Calculated properties

formula; space group; system; method; remark; result
PbAtF; P4/nmm, no. 129; -; r²SCAN+rVV10; -; "m*_DOS (electrons) 0.44 m_e; conduction-band effective DOS at 300 K 7.3e+18 cm⁻³; energy distance from the lowest conduction band to the next 1.26 eV; effective mass of a hole (m*h) 0.80 m_e; density of states effective mass of holes 0.77 m_e; VB effective density of states at 300 K 1.7e+19 cm⁻³"
W₃Mo₄; Fmm2, no. 42; uniaxial strain ∥ [001]: -0.8%; MACE-MPA-0 (machine-learned potential); -; "energy difference ΔE with respect to the unstrained lattice 1.091 meV atom⁻¹; σ (uniaxial, tension positive) -2.770 GPa"
LaGe₅; Immm, no. 71; -; DFT-r2SCAN; -; "ε″ (interband, 3 eV) 17; ε″ (interband, 5 eV) 7.4"
ScTlCu₂O₄; P3̄m1, no. 164; (1+1) SL; MACE-MPA-0 (machine-learned potential); -; "isotropic shear modulus μ (Hill approximation) 27.75 GPa; Young's modulus (Voigt–Reuss–Hill average) 77.03 GPa; max. Γ phonon freq. (computed cell) 672.8 cm-1; Poisson's ratio (Voigt–Reuss–Hill average) 0.388"
Li₂NpGeSe₄; P2/m, no. 10; -; DFT-HSE06; -; calculated band-gap energy 0.99 eV
Ba₂CaReO₆; Fm3̄m, no. 225; -; DFT-r2SCAN; -; d ln M/d ln V 0.08
CuGaSiSe₄; I4̄, no. 82; -; DFT-r2SCAN; -; "RMS displacement per Cartesian direction of Se atoms at 0 K 4.3 pm; RMS displacement per Cartesian direction of Se atoms at 300 K 9.9 pm"
Rb₂BaAcF₈; I4̄m2, no. 119; -; DFT-r2SCAN; -; "electric field gradient Vzz at F 4.85 ×10²¹ V/m²; fluorine electric field gradient (EFG) asymmetry parameter 0.42"
Ag₄MnCl₆F; F4̄3m, no. 216; -; DFT-HSE06; -; calculated band-gap energy 0.00 eV
YSc₅Mg₆; Immm, no. 71; -; DFT-r2SCAN; -; "free-carrier plasma energy without interband screening 3.77 eV; smallest principal Drude plasma energy ħω_p 3.72 eV; lowest volume plasmon energy Ep 11.64 eV; plasmonic figure of merit −ε′/ε″ at 633 nm 0.24; solar energy absorption of an opaque layer 42 %; T_lum (film thickness 10 nm) 29 %"
MgPb₅Se₂Te₄; P3m1, no. 156; -; DFT-r2SCAN; -; ΔHf -0.52 eV per atom
diamond cubic silicon; -; defect pair of the F interstitial and substitutional Pt; DFT-r2SCAN; -; "trap level Et − Ev (1+/0) 0.45 eV; trap level Et − Ev (0/1-) 0.52 eV"
CaMg₂Ga₂N₄; Cm, no. 8; -; DFT-r2SCAN; -; "elastic constant C44 56.1 GPa; elastic constant C55 91.6 GPa; elastic constant C66 62.8 GPa; elastic constant C15 6.6 GPa; elastic constant C25 -15.0 GPa; elastic constant C35 -26.9 GPa"
Cd₃Be₂SeTe₄; I4̄m2, no. 119; -; DFT-PBEsol; -; effective mass of electrons 0.10 m_e
AlP₀.₆₂₅Sb₀.₃₇₅/germanium interface, pseudomorphic on Ge(110); -; -; HSE06+SOC; this method failed a lab check: barrier for electrons; conduction band discontinuity ΔEc (positive if higher in Ge) 0.234 eV
thortveitite-type indium germanate; C2/m, no. 12; Pt-on-In substitution, on 1 of 6 sublattice sites; r²SCAN+rVV10; -; "total spin moment ms of the cell 1 μ_B; maximum local spin moment 0.561 μ_B"
Cs2KMn3F12; C2/c; -; r²SCAN+U; -; spontaneous magnetization 0.47 T
C8H2Cl4O4; C2/m; on the lattice of C8H2Br4O4; HSE06+D3(BJ); -; calculated min. direct gap 4.717 eV
SrCa₂Se₃; P3̄m1, no. 164; -; r²SCAN+rVV10 and r²SCAN; -; "electron polaron coupling constant α 1.48; electron polaron binding energy Ep 46 meV; e⁻ polaron eff. mass 0.53 m_e; hole–LO-phonon Fröhlich coupling αh 1.78; binding energy E_pol of a hole polaron 55 meV; m_pol (holes) 0.95 m_e"
LiAm(CN₂)₂; P2₁/m, no. 11; -; DFT-r2SCAN; -; "6d orbital population per Am atom (occupied states) 1.3; occupied Am 6d band center relative to the valence band maximum -4.99 eV; 5f orbital population per Am atom (occupied states) 6.2; occupied Am 5f band center relative to the valence band maximum -0.98 eV; 2p orbital population per C atom (occupied states) 1.9; occupied C 2p band center relative to the valence band maximum -5.73 eV"
Sc₄Mg₃Zn; P4/mmm, no. 123; -; DFT-r2SCAN; -; "surface energy for the energetically favored orientation and termination 0.77 J/m^2; WF of the most easily formed facet in its most stable termination 3.38 eV"
K₂GeH₆; Fm3̄m, no. 225; -; r²SCAN+rVV10; -; bulk modulus K 21 GPa
SrGeS2; Pm; -; DFT-r2SCAN; -; maximum polar-mode LO frequency ωLO 380 cm-1
Al8Ge; I4/mmm; -; DFT-HSE06; -; ΔHf 0.06 eV per atom
Y₅Co₂; C2/c, no. 15; -; DFT-r2SCAN; -; bulk modulus K 47 GPa
La₂YIn₉; P4/mmm, no. 123; -; DFT-r2SCAN; -; "average partial charge on lanthanum by Bader partitioning 1.22 e; average partial charge on yttrium by Bader partitioning 1.46 e; average partial charge on indium by Bader partitioning -0.43 e"
LiCa₂Zn₂P₃; P6₃/mmc, no. 194; -; r²SCAN+SOC; -; "spin splitting ΔEVB 0.00 meV; spin-splitting coefficient αVB 0.00 eV Å; spin splitting of the conduction band 0.00 meV; CB spin-splitting coefficient α 0.00 eV Å"
ZrRhAs; F4̄3m, no. 216; absolute temperature 600 K; DFT-r2SCAN; -; "phonon thermal conductivity 11 W/mK; kL (no isotope scattering) 11 W/mK; lattice thermal conductivity at a grain size of 100 nm 8.0 W/mK; lattice contribution to the thermal diffusivity 4.9 mm²/s; CV per unit volume 2.18 MJ/(m³ K); specific-heat-weighted anharmonic phonon linewidth in percent of frequency 0.72"
Ti₃Pd; Pm3̄n, no. 223; -; DFT-r2SCAN; -; "⟨V_Bader⟩(Ti) 13.0 Å³; ⟨V_Bader⟩(Pd) 25.5 Å³"
V₃MoGa₂C₂; P3m1, no. 156; -; DFT-r2SCAN; -; "reflection dip wavelength λ_dip 560 nm; reflectivity at the bottom of the spectral dip 47 %"
Ta₆O₁₃; C2/m, no. 12; -; DFT-r2SCAN; -; ΔHf -2.87 eV per atom
Cd₂Zn₅Te₇; R3m, no. 160; -; DFT-PBEsol; -; ΔHf -0.38 eV per atom